DFT results

Q: What does WC give for Sc4Sb2AsTe (space group Cmmm) (on the lattice of Sc4Bi2AsTe)?
A: The near-Fermi-level density of states (DOS, window half-width ≈ 0.2 eV) is 0.366 states/eV per atom.

Task: estimate the r²SCAN result for orthorhombic MnNi3 (space group Cmmm).
Answer: D(E_F) 0.68 per eV per atom